DFT results

Task: estimate the r2SCAN with HSE06 band edges result for a native barium interstitial (Ba(i)) in cubic BaF2 [Fm-3m] (remark: further charges may be stable).
Answer: no-phonon line energy for hole trapping by the defect in charge state +1 7.04 eV, Franck–Condon relaxation energy on hole trapping by the +1 charge state 0.66 eV, mean phonon energy of the q → q + 1 hole-capture transition with q = +1 35 meV and emission peak energy for radiative hole capture in charge state +1 6.38 eV

Q: What does DFT (r2SCAN) give for Hf4GaP [I422]?
A: The mean Bader atomic volume of hafnium is 17.8 Å^3, the mean Bader atomic volume of gallium is 19.1 Å^3 and the mean Bader atomic volume of phosphorus is 20.8 Å^3.

Q: What does r2SCAN+U give for MgCo2(PO4)2 [P21/c]?
A: The valence-band separation E_v1 − E_v2 within the VBM spin channel is 0.00 eV.

Q: What does r2SCAN+SOC give for electrons in BaAuSeF [Cmme]?
A: The Seebeck coefficient α for a doping density of 1e+18/cm³ at 600 K is -565 μV K⁻¹, the Seebeck coefficient α for a doping density of 1e+19/cm³ at 600 K is -369 μV K⁻¹, the Seebeck coefficient α for a doping density of 1e+20/cm³ at 600 K is -192 μV K⁻¹ and the Seebeck coefficient α for a doping density of 1e+21/cm³ at 600 K is -80 μV K⁻¹.

Task: estimate the r2SCAN+rVV10 with HSE06 band edges result for a zinc vacancy defect (Vac(Zn)) in defect chalcopyrite ZnGa2Te4 (Δμ at the growth limit of lowest defect ΔH_f).
Answer: energy of formation for net charge 0 with the electron chemical potential at the VBM 1.54 eV, energy of formation for net charge -1 with the electron chemical potential at the VBM 1.76 eV and energy of formation for net charge -2 with the electron chemical potential at the VBM 2.23 eV

Q: What does r2SCAN+rVV10 give for NiGaSbS4 [Pmc21]?
A: The theoretical density is 4.05 g/cm3, the decomposition energy ΔE_d (compound minus competing phases) is 189 meV per atom and the atomization energy per atom is 3.66 eV/atom.

Q: What does DFT (r2SCAN) give for NiPt2Te4 [C2/m]?
A: The ρλ product along the least favorable axis is 23.4 ×10⁻¹⁶ Ω m².

Q: What does hybrid DFT (HSE06) give for La2Se3 [R-3c]?
A: The calculated largest energy gap near the Fermi level is 3.160 eV and the calculated E_LUMO − E_HOMO is 3.160 eV.
In the lab, La2Se3 (I-43d) shows a band gap of 2.3 eV.

Task: estimate the DFT (r2SCAN) result for LiPbNpO5 [C2/c].
Answer: formation energy per atom -2.26 eV/atom

Task: estimate the DFT (r2SCAN) result for LaFeAl4 [Pmma].
Answer: theoretical density 4.53 g/cm3, decomposition energy ΔE_d (compound minus competing phases) 28 meV per atom, atomization energy per atom 4.21 eV/atom and density of states at the Fermi level 0.36 per eV per atom

Task: estimate the DFT (r2SCAN) result for TeSeO4 [Ima2].
Answer: theoretical density 4.76 g/cm3, decomposition energy ΔE_d (compound minus competing phases) -11 meV per atom and atomization energy per atom 3.59 eV/atom
Experimentally, TeSeO4 (Cc) has a density of 4.927 g/cm³ (X-ray diffraction).

Q: What does hybrid DFT (HSE06) give for GeN2I2 [C2/m]?
A: The calculated VBM–CBM gap is 2.81 eV.

Task: estimate the HSE06+D3(BJ) result for a sheet of MgV2Cl6 [C2/m] (1 layer) (remark: not the ground state).
Answer: calculated VBM–CBM gap 4.22 eV

Q: What does r2SCAN+rVV10 give for ordered GaSb0.75As0.25 [I-42m]?
A: The energy above the hull (EAH) is 15 meV per atom, the atomization energy per atom is 3.20 eV/atom, the theoretical density is 5.56 g/cm3 and the DFT+SOC formation energy is -0.250 eV/atom.

Q: What does BLYP give for TiMoAs2 [Pmc21]?
A: The calculated VBM–CBM gap is 0.00 eV.

Task: estimate the DFT (r2SCAN) result for Ba2Ca(PO4)2 [C2/m].
Answer: volume per atom 17.1 A^3/atom

Q: What does r2SCAN+rVV10 give for melt-quenched amorphous Si0.64Al0.36O1.56N0.173 (remark: a learned potential made the glass)?
A: The density (d) is 2.591 g/cm3, the Young's modulus is 104.137 GPa, the average cation coordination number is 4.060, the average bond length is 1.693 Å and the formation energy is -2.786 eV/atom.

Q: What does rVV10 give for MgAl2Se4 [R-3m]?
A: The lowest ω_opt(Γ) (< 0 if imaginary) is 40.18 cm⁻¹.

Q: What does DFT (r2SCAN) give for Ca3PdPt2 [Cmmm]?
A: The minimum calcium–platinum bond distance d_min is 2.97 Å and the minimum calcium–palladium bond distance d_min is 3.01 Å.

Task: estimate the DFT (r2SCAN) result for Sr2PdPtN [P4/mmm].
Answer: ħω_p 3.98 eV, RMS Fermi velocity 6.95 ×10⁵ m/s, λ × ρ_0 22.3 ×10⁻¹⁶ Ω m², plasma frequency along the direction where it is lowest 1.72 eV, highest plasma frequency ω_p in any direction 6.46 eV and ρλ product along the best axis 8.80 ×10⁻¹⁶ Ω m²

Task: estimate the DFT (r2SCAN) result for In3Sn2Bi [P21/m].
Answer: small-sphere absorption in water over the 400–700 nm range 5.9 μm²/μm³ and small-sphere absorption in water over the 700–1350 nm range 1.8 μm²/μm³

Q: What does r2SCAN+rVV10 give for ZrW2O7 [Pc]?
A: The volume per atom is 11.5 A^3/atom.

Task: estimate the r2SCAN+U+rVV10 result for K3NaFeCl6 [C2/m].
Answer: formation energy per atom -1.89 eV/atom

Task: estimate the DFT (r2SCAN) result for Na5PuO4 [C2/m].
Answer: density of states effective mass for electrons 0.81 m_e, effective density of states in the conduction band at room temperature 1.8e+19 cm^-3, gap to the next-higher conduction band in the same spin channel 0.58 eV, hole effective mass 1.5 m_e, valence band DOS mass 1.7 m_e and N_v at room temperature 5.6e+19 cm^-3